First-principles data

formula & space group & system & method & result \\
\hline
Zn2TaN3 & Cmc21 & at 300 K & r2SCAN meta-GGA & lattice thermal conductivity (a) 21 W/(m K); lattice thermal conductivity (b) 22 W/(m K); lattice thermal conductivity (c) 25 W/(m K) \\
RbGaSbH & P3m1 & at 300 K & r2SCAN+rVV10 & lattice thermal conductivity 3.5 W/(m K); isotopically pure lattice thermal conductivity 3.6 W/(m K); lattice thermal conductivity in 100 nm grains 2.8 W/(m K); lattice thermal diffusivity 2.8 mm²/s; isochoric heat capacity 1.28 MJ/(m³ K); heat capacity weighted anharmonic linewidth percent of frequency 1.5 \\